First-principles data

compound	space group	experiment	method	result
monoclinic Tl2PbNp3O12	C2/m, No. 12	-	r²SCAN+U	E_above_hull 115 meV per atom; ρ 8.17 g/cm3
orthorhombic Li4SnO4	Cmcm, No. 63	-	r2SCAN meta-GGA	E_above_hull 32 meV per atom; cohesive energy 4.34 eV/atom; ρ 3.72 g/cm3; energy of formation including the spin-orbit interaction -2.011 eV/atom
monoclinic Ra2CeAg5S6	C2/m, No. 12	-	r2SCAN meta-GGA	E_above_hull 0.0 meV per atom; cohesive energy 4.00 eV/atom; ρ 6.40 g/cm3; energy of formation including the spin-orbit interaction -1.213 eV/atom
trigonal Cs3NaCr2Br9	P-3m1, No. 164	-	r²SCAN+U+rVV10	E_above_hull 28 meV per atom; ρ 4.47 g/cm3
orthorhombic La2Zr2O7	Cmc21, No. 36	La2Zr2O7 (pyrochlore, Fd-3m): density = 6.05 g/cm³ (ceramic, theoretical X-ray density, XRD lattice constant)	r2SCAN meta-GGA	E_above_hull 70 meV per atom; cohesive energy 7.29 eV/atom; ρ 5.83 g/cm3
KCuP2S5	P21/c	-	r2SCAN meta-GGA	E_above_hull 0.0 meV per atom; cohesive energy 3.52 eV/atom; ρ 2.58 g/cm3
hexagonal CsTaSe3	P63mc, No. 186	-	r²SCAN+rVV10	E_above_hull 5 meV per atom; cohesive energy 4.62 eV/atom; ρ 6.07 g/cm3; energy of formation including the spin-orbit interaction -1.175 eV/atom
orthorhombic Na3Ti2O2(PO4)2F	Fmm2, No. 42	-	r2SCAN meta-GGA	E_above_hull 5 meV per atom; cohesive energy 5.52 eV/atom; ρ 3.09 g/cm3
orthorhombic Li4Br3Cl	Pmn21, No. 31	-	r2SCAN meta-GGA	E_above_hull 2 meV per atom; cohesive energy 3.27 eV/atom; ρ 2.64 g/cm3
monoclinic Gd(SH)S	P21/m, No. 11	-	r2SCAN meta-GGA	E_above_hull 0.0 meV per atom; cohesive energy 4.60 eV/atom; ρ 4.68 g/cm3
K4Y3USe8	R-3m	-	r²SCAN+rVV10	E_above_hull 6 meV per atom; cohesive energy 4.72 eV/atom; ρ 4.63 g/cm3; energy of formation including the spin-orbit interaction -1.938 eV/atom
SrCr(PO4)2	C2/m	-	r²SCAN+U	E_above_hull 11 meV per atom; ρ 3.68 g/cm3
Cs4NiP2S8	P-1	-	r²SCAN+rVV10	E_above_hull 0.0 meV per atom; cohesive energy 3.68 eV/atom; ρ 3.40 g/cm3
brucite Mg(OH)2	P-3m1	cohesive energy = 2005.9 kJ/mol (298.15 K, atomisation enthalpy at 298 K), density = 2360 kg/m³ (brucite, 288 K)	r²SCAN+rVV10	E_above_hull 0.0 meV per atom; cohesive energy 4.35 eV/atom; ρ 2.47 g/cm3
monoclinic Fe3Al2Si3O12	Cc, No. 9	Fe3Al2Si3O12 (almandine garnet, Ia-3d): density = 4.32 g/cm³ (from specific gravity)	r²SCAN+U	E_above_hull 0.0 meV per atom; ρ 4.31 g/cm3
monoclinic C8H4MnO4	P2/c, No. 13	-	r²SCAN+rVV10	E_above_hull 187 meV per atom; cohesive energy 5.63 eV/atom; ρ 2.11 g/cm3